DFT results

Crystal; Symmetry; Method; Result
PtS₂Cl₂; C2/m; r2SCAN+rVV10; "b-axis hole mass m_h,b 0.34 m₀; hole effective mass along c 0.55 m₀; m_h* (⊥ bc plane) 24 m₀"
C₂H₉N₉O; P1̄; r2SCAN+rVV10; hole effective mass m_h* at 2° to the [11̄0] axis 7.7 m₀
uranyl selenite (UO₂(SeO₃)); P2₁/m; r2SCAN+rVV10; "b-axis hole mass m_h,b 1.8 m₀; hole effective mass m_h* at 12° to the [101] axis 3.3 m₀; hole effective mass along [101̄] 6.8 m₀"
Ca₂TeI₂; R3̄m; r2SCAN+rVV10; "effective mass of holes in the a–b plane 0.72 m₀; hole effective mass along c 13 m₀"
Na₂MnIr₂S₆; C2/m; DFT-r2SCAN; "effective hole mass along a direction 11° from the a axis 0.60 m₀; b-axis hole mass m_h,b 1.5 m₀; hole effective mass at 11° from the c* axis 2.8 m₀"
calcium tetrafluoroborate (Ca(BF₄)₂); C2/m; DFT-r2SCAN; "b-axis hole mass m_h,b 8.6 m₀; hole effective mass along c 24 m₀; m_h* (⊥ bc plane) 39 m₀"
C₁₃H₁₁Cl₂CuN₃OS; P1̄; r2SCAN+rVV10; "effective mass of holes in the a direction 2.4 m₀; hole band mass in a direction inclined at 7° to [001] 32 m₀"
Ca₂MgS₃; P3̄m1; DFT-r2SCAN; "effective mass of holes in the a–b plane 1.2 m₀; hole effective mass along c 0.50 m₀"
Li₂PbUO₆; R3; DFT-r2SCAN; "effective mass of holes in the a–b plane 1.6 m₀; hole effective mass along c 1.2 m₀"
Ba₂(PO₄)I; P2₁/c; DFT-r2SCAN; "b-axis hole mass m_h,b 1.3 m₀; hole effective mass along c 5.7 m₀; m_h* (⊥ bc plane) 42 m₀"
barium squarate (BaC₄O₄); I4/mcm; DFT-r2SCAN; "effective mass of holes in the a–b plane 6.0 m₀; hole effective mass along c 1.4 m₀"
TlLuP2S6; P21; DFT-r2SCAN; "effective hole mass along a direction 5° from the a axis 0.59 m₀; b-axis hole mass m_h,b 4.8 m₀; hole effective mass at 5° from the c* axis 8.0 m₀"
SbOF₃; P2₁/c; r2SCAN+rVV10; "b-axis hole mass m_h,b 12 m₀; hole mass 11° off the bc-plane normal 40 m₀"
Ag₇Hf₆F₃₁; R3̄; DFT-r2SCAN; effective mass of holes in the a–b plane 42 m₀
SbH₃C₂O₄F₆; Cc; r2SCAN+rVV10; "hole band mass in a direction inclined at 4° to [001] 11 m₀; hole mass 4° off the bc-plane normal 25 m₀; b-axis hole mass m_h,b 38 m₀"
Hg₂SnBr₂; R3̄m; r2SCAN+rVV10; "effective mass of holes in the a–b plane 0.92 m₀; hole effective mass along c 0.20 m₀"
CaAgSF; P4/nmm; DFT-r2SCAN; effective mass of holes in the a–b plane 0.86 m₀
RaAsH; R3m; r2SCAN+rVV10; "effective mass of holes in the a–b plane 0.50 m₀; hole effective mass along c 0.58 m₀"
magnesium tin nitride (MgSnN₂); I4̄2d; DFT-r2SCAN; "effective mass of holes in the a–b plane 1.5 m₀; hole effective mass along c 1.4 m₀"
aluminum arsenate (AlAsO₄); Cmcm; DFT-r2SCAN; "effective mass of holes in the a direction 0.97 m₀; hole effective mass along c 8.4 m₀; b-axis hole mass m_h,b 21 m₀"
RbAu(N₃)₄; C2/c; DFT-r2SCAN; "hole effective mass m_h* at 16° to the [101̄] axis 5.1 m₀; b-axis hole mass m_h,b 7.3 m₀; hole effective mass at 21° from the c* axis 11 m₀"
C₅H₁₀Cl₃MoO₂; P1̄; r2SCAN+rVV10; b-axis hole mass m_h,b 5.3 m₀
higher manganese silicide Mn₄Si₇; -; DFT-r2SCAN; "effective mass of holes in the a–b plane 3.5 m₀; hole effective mass along c 4.6 m₀"
K₄P₂O₆·4H₂O; Cc; DFT-r2SCAN; "b-axis hole mass m_h,b 4.5 m₀; effective mass of holes in the a direction 8.5 m₀"
SrY₂RhO₆; P2₁/c; DFT-r2SCAN; "hole mass 11° off the bc-plane normal 5.7 m₀; b-axis hole mass m_h,b 10 m₀; hole band mass in a direction inclined at 11° to [001] 11 m₀"
Ca3Si2O6(OH)2·2H2O; Cc; DFT-r2SCAN; "b-axis hole mass m_h,b 2.1 m₀; hole effective mass at 13° from the c* axis 6.2 m₀; effective hole mass along a direction 13° from the a axis 42 m₀"
RbIn₂MoF₈; C2/m; r2SCAN+U; "b-axis hole mass m_h,b 1.2 m₀; effective hole mass along the ab-plane normal 2.5 m₀; effective mass of holes in the a direction 3.6 m₀"
Rb₂UBr₂Cl₄; C2/m; r2SCAN+U; "effective hole mass along a direction 5° from the a axis 12 m₀; b-axis hole mass m_h,b 22 m₀; hole effective mass at 5° from the c* axis 46 m₀"
C₁₁H₁₆Cl₃N₅Pd; P1̄; r2SCAN+rVV10; "effective hole mass along a direction 14° from the a axis 10 m₀; effective hole mass along a direction 6 degrees from the crystallographic b axis 17 m₀"
lanthanum yttrium oxide (LaYO₃); C2; DFT-r2SCAN; "hole band mass in a direction inclined at 11° to [001] 2.8 m₀; hole mass 11° off the bc-plane normal 5.0 m₀; b-axis hole mass m_h,b 5.7 m₀"
K₂Ac₂Zr₃O₁₀; I4/mmm; DFT-r2SCAN; "effective mass of holes in the a–b plane 10 m₀; hole effective mass along c 3.0 m₀"
Ba₃MgMo₂O₉; C2; r2SCAN+U; "b-axis hole mass m_h,b 2.4 m₀; hole effective mass along c 3.3 m₀; m_h* (⊥ bc plane) 7.7 m₀"